monoclinic Ba4Ni2Ir3In (P2/m)
functional: r2SCAN meta-GGA
unit cell volume: 331.7 Å³
number of formula units Z: 1

rhombohedral Na3Sc3RhO8 (R-3m)
functional: r2SCAN meta-GGA
unit cell volume (hexagonal axes): 548.1 Å³
number of atoms in the cell: 45
volume per atom: 12.18 Å³

orthorhombic Ba2YFeO5 (Cmc21)
functional: r2SCAN+U
unit cell volume: 597.2 Å³
number of formula units Z: 4
volume per atom: 16.59 Å³

trigonal TaTiSi2C4 (P3m1)
functional: BLYP
unit cell volume (Z = 1): 100.6 Å³